Within r²SCAN with HSE06 band edges, Al on Zn's site in AgZnVO4 [I-4] (remark: further charges may be stable) is found to have a no. of unpaired electrons for defect charge +1 of 0.00 and a no. of unpaired electrons for defect charge 0 of 1.
Electrons as charge carriers in Sr(ClO₄)₂·4H₂O [P1̄, no. 2] was studied in HSE06+SOC, where its absolute Seebeck coefficient S(T = 300 K) at doping level N = 1e+18 cm⁻³ equals -416 μV K⁻¹, its absolute Seebeck coefficient S(T = 300 K) at doping level N = 1e+19 cm⁻³ equals -224 μV K⁻¹ and its absolute Seebeck coefficient S(T = 300 K) at doping level N = 1e+20 cm⁻³ equals -74 μV K⁻¹.
YWN₃ [P2₁/m, no. 11] was studied in r²SCAN+SOC, where its ratio of electrical conductivity to relaxation time along the highest-conductivity axis at 900 K without doping equals 0.00025 ×10¹⁸ per Ω m s, its σ2/τ (undoped, 900 K) equals 0.00016 ×10¹⁸ per Ω m s and its undoped σ/τ along the least conducting axis at 900 K equals 0.00012 ×10¹⁸ per Ω m s.
Sr2ScGaO5 [Ima2] was studied in r2SCAN meta-GGA, where its elastic constant C44 equals 67.6 GPa, its elastic constant C55 equals 51.5 GPa and its elastic constant C66 equals 65.2 GPa.
Within DFT (PBEsol), MnAu₂ [I4/mmm, no. 139] is found to have a bulk resistivity at room temperature of 3.9 micro-ohm cm.
Within r²SCAN+rVV10, K₃H₂I₃ [C2/m, no. 12] is found to have a nearest-neighbour spacing d(H–H) of 0.75 Å, a closest K–H contact distance of 2.81 Å, a closest H–I contact distance of 3.08 Å and a closest K–I contact distance of 3.47 Å.
Sc4S [R-3m] was studied in HISS, where its density of states within about 0.2 eV of the Fermi energy equals 1.037 states/eV per atom, its elastic modulus C11 equals 131.6 GPa, its elastic modulus C12 equals 45.04 GPa, its elastic modulus C13 equals 24.82 GPa, its elastic modulus C33 equals 149.4 GPa and its elastic modulus C44 equals 4.03 GPa.
Within r²SCAN+U, Ca₃Mo₂Si₃O₁₂ [Ia3̄d, no. 230] is found to have a mean vibrational wavenumber of the Ca sublattice of 217 cm-1, a mean vibrational wavenumber of the Mo sublattice of 235 cm-1, a mean vibrational wavenumber of the Si sublattice of 578 cm-1 and a mean vibrational wavenumber of the O sublattice of 491 cm-1.